Computed values

Compound  Space group  System  Method  Remark  Result
Zr$_{5}$AuIn$_{4}$  P4/mmm, #123  -  r2SCAN  -  mean interband ε2 from 800 to 2500 nm 33
K2PtCl6-type rubidium hexachlorotellurate  -  -  r²SCAN+rVV10  -  distance to the next valence band 1.00 eV
n = 2 Ruddlesden–Popper Sr$_{3}$Ti$_{2}$O$_{7}$  -  oxygen monovacancy, site 2b at 0 0 0.5  r²SCAN with HSE06 band edges  further charges may be stable; Its formation energy is below zero at every Fermi level, so either the crystal takes up this defect in bulk, or a competing phase that would limit it isn't listed  transition level above valence band (+2/+1) 3.43 eV; transition level below conduction band (+2/+1) 0.00 eV; transition level above valence band (+1/0) 3.44 eV; transition level below conduction band (+1/0) 0.00 eV
K₂LaRuO₆  Fm3̄m  -  PET-OMAD-S (machine-learned potential)  -  longitudinal speed of sound in a polycrystal 5.532 km/s; transverse speed of sound in a polycrystal 2.242 km/s; elastic Debye temperature 304.1 K
Sr$_{4}$N$_{2}$S  Cmcm, #63  at 300 K  r2SCAN  -  lattice thermal conductivity 2.1 W/(m K); isotopically pure lattice thermal conductivity 2.1 W/(m K); lattice thermal conductivity in 100 nm grains 1.7 W/(m K); lattice thermal diffusivity 1.3 mm²/s; isochoric heat capacity 1.65 MJ/(m³ K); heat capacity weighted anharmonic linewidth percent of frequency 4.3
I-4 Zr3Te(100) on F-43m TiCoSb(100)  -  -  r²SCAN+rVV10 with HSE06 band edges  this method failed a lab check: a barrier's change between two metals on one substrate  electron barrier 0.35 eV; hole barrier 1.05 eV
BaNi$_{4}$Ga$_{2}$  P4$_{2}$/mnm, #136  -  r2SCAN  -  field gradient Vzz (Ba) 13.4 ×10²¹ V/m²; field gradient's asymmetry (Ba) 0.33; quadrupole coupling size (Ba) 76.4 MHz; highest NQR line (Ba) 38.9 MHz; field gradient Vzz (Ni) 0.45 ×10²¹ V/m²; field gradient's asymmetry (Ni) 0.87
Sc$_{5}$Te$_{8}$  C2/m, #12  -  r²SCAN+rVV10  -  resistivity times mean free path along worst axis 79.7 ×10⁻¹⁶ Ω m²